Calculated properties

crystal & space group & theory & result \\
\hline
stannite CuZn2GaSe4 & I-42m & HSE06+D3 & unit cell volume 347.0 Å³; number of formula units Z 2 \\
CoBi & P6_3/mmc & DFT (LDA) & volume of the unit cell (Z = 2) 70.62 Å³ \\
V5B2Si T2 phase & - & PET-OMat-S (machine-learned potential) & unit cell volume 359.8 Å³; number of formula units Z 4 \\
Cu7GaAl4 & C2/m & DFT-r2SCAN & cell volume V (24 atoms) 329.3 Å³; volume per atom 13.72 Å³ \\
NaSbTe2 & R3m & DFT-HSE06 & unit cell volume (hexagonal axes) 383.7 Å³; number of formula units Z 3 \\
Na2CeNpBr8 & P-1 & r²SCAN+U & conventional cell volume (12 atoms) 418.7 Å³ \\
CdBrF & Pnma & DFT-r2SCAN & cell volume (12 atoms) 268.3 Å³ \\
CeB4 & P4/mbm & r²SCAN-L & unit-cell volume (20 atoms) 210.8 Å³ \\
NbW2Ge6 & C222 & DFT-PBEsol & conventional cell volume 273.9 Å³; number of atoms in the cell 18 \\
CsHgI3 & P2_1/c & r²SCAN+rVV10 & unit-cell volume 880.4 Å³; number of atoms in the cell 20 \\
TaMo & Fd-3m & HSE03 & unit-cell volume (16 atoms) 264.6 Å³; volume per atom 16.54 Å³ \\
MgSnN2 & P-4m2 & DFT-PBE & unit cell volume 57.05 Å³; number of atoms in the cell 4 \\
Pt2CuAl & Fm-3m & EAM (force field) & conventional cell volume (16 atoms) 219.1 Å³; volume per atom 13.70 Å³ \\
teepleite (Na2[B(OH)4]Cl) & - & DFT-r2SCAN & unit cell volume 250.3 Å³; number of formula units Z 2 \\
ZnLaYAl & F-43m & r²SCAN-L & unit cell volume (16 atoms) 398.7 Å³; volume per atom 24.92 Å³ \\
vacancy-ordered double perovskite Rb2TiCl6 & - & PET-OMat-S (machine-learned potential) & cell volume 1077 Å³; number of formula units Z 4 \\
CaMg2Sb2 & P-3m1 & DFT-PBEsol & volume of the unit cell 139.3 Å³; number of formula units Z 1 \\
Ge2SbInS5 & P3m1 & DFT (LDA) & conventional cell volume (9 atoms) 184.1 Å³ \\
CsAu3 & P-62m & rev-vdW-DF2 & volume of the unit cell (4 atoms) 127.4 Å³; volume per atom 31.86 Å³ \\
C7H6N4S & P-1 & DFT (LDA) & volume of the conventional unit cell (Z = 2) 352.3 Å³ \\
InAs & P4_2/mnm & DFT-HSE06 & volume of the conventional unit cell (Z = 4) 240.4 Å³ \\
Sr2ZrTiO6 & P4mm & DFT-PBEsol & cell volume 130.7 Å³; number of formula units Z 1 \\
monoclinic Cu2SiS3 & Cc & DFT-HSE06 & unit cell volume (Z = 4) 427.6 Å³; volume per atom 17.82 Å³ \\
Ti3AlC2N2 & P3m1 & DFT-r2SCAN & unit cell volume 90.38 Å³; number of atoms in the cell 8 \\